L12 AuPd$_3$ was studied in r2SCAN+rVV10, where its ε$_d$ of occupied Au states equals -3.97 eV. Within r2SCAN+rVV10, AuPd (I4$_1$/amd) is found to have an ε$_d$ of occupied Au states of -3.98 eV.